crystal  symmetry  functional  result
SrIn2O4  Pnma  DFT-PBEsol  volume of the conventional unit cell 369.5 Å³; number of formula units Z 4; volume per atom 13.20 Å³
Na2ThUN4  P2/m  DFT-r2SCAN  volume of the conventional unit cell 125.9 Å³; number of formula units Z 1
CaPdBr₆  R3̄, No. 148  PW91  volume of the conventional unit cell (hexagonal axes, 24 atoms) 716.7 Å³
MgBe₃Se₃Te  Pmm2, No. 25  rMS-RPBEl  volume of the conventional unit cell (Z = 1) 169.1 Å³
Ca₂CdO₃  Immm, No. 71  OFR2  volume of the conventional unit cell 160.4 Å³; number of formula units Z 2; volume per atom 13.36 Å³
TiTa₄Ni₃  I4/mcm, No. 140  DFT-PBE  volume of the conventional unit cell (32 atoms) 486.1 Å³; volume per atom 15.19 Å³
Ta₃Mn₈Zn  P3m1, No. 156  DFT-r2SCAN  volume of the conventional unit cell 167.2 Å³; number of atoms in the cell 12
Cd₂ZnCl₆  C2/m, No. 12  PET-OMat-S+D3(BJ) (machine-learned potential)  volume of the conventional unit cell (Z = 2) 430.0 Å³; volume per atom 23.89 Å³
Ge₂NBr  Pmn2₁, No. 31  rev-vdW-DF2  volume of the conventional unit cell 154.7 Å³; number of formula units Z 2
SbSeI  Pnma, No. 62  r2SCAN+D4  volume of the conventional unit cell (12 atoms) 390.0 Å³
TiPdSi2  Pmn21  MACE-MPA-0 (machine-learned potential)  volume of the conventional unit cell 113.8 Å³; number of atoms in the cell 8; volume per atom 14.23 Å³
ordered GaP₀.₅As₀.₂₅Sb₀.₂₅  R3m, No. 160  MACE-MPA-0+D3(BJ) (machine-learned potential)  volume of the conventional unit cell (hexagonal axes, 24 atoms) 547.3 Å³
TiSi2O6  C2  DFT-r2SCAN  volume of the conventional unit cell 257.9 Å³; number of formula units Z 2
Be₂B₂O₅  I4̄2m, No. 121  DFT-r2SCAN  volume of the conventional unit cell (Z = 2) 175.1 Å³
Ba₃NP  Pm3̄m, No. 221  DFT-r2SCAN  volume of the conventional unit cell (Z = 1) 155.5 Å³
NiPS  P2/c, No. 13  DFT-r2SCAN  volume of the conventional unit cell 373.4 Å³; number of atoms in the cell 24